{"compound": "C1b MnNiSb", "method": "BEEF-vdW", "ΔEf [eV per atom]": -0.23}
{"compound": "RbLiBi2Se4", "space_group": "Cmcm", "method": "r²SCAN+rVV10", "centroid of the occupied Se 4p PDOS (E_VBM = 0) [eV]": -1.82}
{"compound": "TmOsB4", "space_group": "#55", "method": "DFT-r2SCAN", "Fermi-level DOS projected onto Tm 5d orbitals (per eV per Tm atom)": 0.13, "Fermi-level DOS projected onto Os 5d orbitals (per eV per Os atom)": 0.35, "Fermi-level DOS projected onto B 2p orbitals (per eV per B atom)": 0.072}
{"compound": "YRhTe", "space_group": "#216", "method": "r²SCAN+rVV10", "G [GPa]": 50, "elastic modulus [GPa]": 131}
{"compound": "CaPd3Ge", "space_group": "P4mm", "method": "DFT-r2SCAN", "volume-specific absorption cross-section σ_abs/V of a small sphere in H₂O (400–700 nm) [μm²/μm³]": 20, "volume-specific absorption cross-section σ_abs/V of a small sphere in H₂O (700–1350 nm) [μm²/μm³]": 5.0}
{"compound": "K3Au3Sb2", "space_group": "R-3m", "system": "Tb on Au's site", "method": "DFT-HSE06", "remark": "4f levels left out", "(+2/+1) thermodynamic transition level above the valence band edge [eV]": 0.50, "(+2/+1) thermodynamic transition level below the conduction band edge [eV]": 0.90, "(+1/0) thermodynamic transition level above the valence band edge [eV]": 1.18, "(+1/0) thermodynamic transition level below the conduction band edge [eV]": 0.21}
{"compound": "Ti3VW", "space_group": "#2", "method": "DFT-r2SCAN", "density of states at the Fermi level with spin-orbit coupling [per eV per atom]": 1.01, "atomisation energy per atom including spin-orbit effects [eV per atom]": 5.20}
{"compound": "hedenbergite (CaFeSi2O6)", "system": "(110) face", "method": "DFT-r2SCAN", "surface energy [J/m^2]": 0.85}
{"compound": "YScAuAg", "space_group": "#216", "method": "r²SCAN+D3(BJ)-ATM", "ΔEf [eV per atom]": -0.60}
{"compound": "wurtzite-stannite Cu2ZnSiSe4", "system": "holes", "method": "r²SCAN + spin-orbit coupling", "remark": "The undoped crystal's own electrons and holes change the coefficient by 10 μV/K or more up to 10¹⁸ per cm³ at 900 K, and the second set's often at heavier doping and lower temperature too. Those values hang on the gap, and on giving electrons and holes the same relaxation time. r2SCAN usually makes a gap too narrow. HSE06 gives these bands a gap of 1.64 eV", "thermoelectric power at 300 K and a carrier density of 1e+18 cm⁻³ [μV/K]": 473, "thermoelectric power at 300 K and a carrier density of 1e+19 cm⁻³ [μV/K]": 280, "thermoelectric power at 300 K and a carrier density of 1e+20 cm⁻³ [μV/K]": 120, "thermoelectric power at 300 K and a carrier density of 1e+21 cm⁻³ [μV/K]": 55}
{"compound": "Ga2Al4N3P3", "space_group": "#8", "system": "+2% equibiaxial strain in (100)", "method": "HSEsol", "calculated Eg^dir [eV]": 1.219}
{"compound": "CmSI", "space_group": "#166", "method": "DFT-HSE06", "calculated direct gap Eg^dir [eV]": 3.48, "calculated Eg (with SOC) [eV]": 3.14}
{"compound": "Pt6Ga8Ge", "space_group": "#148", "method": "DFT-r2SCAN", "ΔEf [eV per atom]": -0.58}
{"compound": "Ga2Si2O7", "space_group": "#12", "system": "-3.6% uniaxial deformation along [001], cell otherwise fixed", "method": "DFT-HSE06", "calculated band-gap energy [eV]": 5.92}
{"compound": "Ta4Ir5Sb5", "space_group": "#82", "method": "DFT-r2SCAN", "remark": "signs depend on the cell's orientation", "bare electronic contribution to r41 [pm/V]": -0.01, "bare electronic contribution to r63 [pm/V]": -0.01, "bare electronic contribution to r51 [pm/V]": -0.03, "bare electronic contribution to r13 [pm/V]": -0.03}
{"compound": "Bi2TeBr", "space_group": "#166", "method": "DFT-HSE06", "calculated band-gap energy [eV]": 0.07}
{"compound": "P63/mmc Hf2S(0001) on I4/mmm ZrH2(101)", "method": "r²SCAN+rVV10", "work of separation W_sep [J/m^2]": 3.37, "shortest interatomic distance across the interface [angstrom]": 2.07, "work function difference (film minus the substrate) [eV]": 0.628}
{"compound": "HfTi2O6", "space_group": "#12", "method": "r²SCAN+U", "calculated band-gap energy [eV]": 3.62}
{"compound": "La2RhIrGa", "space_group": "#129", "method": "DFT-r2SCAN", "elastic constant C11 [GPa]": 121, "elastic constant C12 [GPa]": 69.6, "elastic constant C13 [GPa]": 53.7, "elastic constant C33 [GPa]": 121, "elastic constant C44 [GPa]": 27.0, "elastic constant C66 [GPa]": 51.4}
{"compound": "KPtPaTe3", "space_group": "#63", "method": "r²SCAN+rVV10 shifted to the HSE06 gap", "refractive index na at 589 nm": 3.56, "refractive index nb at 589 nm": 2.81, "index of refraction for c-polarized light (589 nm)": 3.01}
{"compound": "LaAgMgIn4", "space_group": "P4/mmm", "method": "WC", "calculated band-gap energy [eV]": 0.00}
{"compound": "Ca4Ag3Au2", "space_group": "#164", "method": "DFT-r2SCAN", "real part of the dielectric function at 633 nm": -9.9, "absorptive part ε2 of the complex permittivity for 633 nm light": 9.7}
{"compound": "Bi10Se3", "space_group": "#166", "method": "HSE06 with spin-orbit coupling", "HSE06 energy gap without minus with spin-orbit interaction [eV]": 0.00}
{"compound": "Cs2Zn3S4", "space_group": "Ibam", "method": "r²SCAN+rVV10", "b-axis hole mass mh,b [mₑ]": 1.8, "a-axis hole effective mass [mₑ]": 1.8, "hole effective mass along the c axis [mₑ]": 2.5}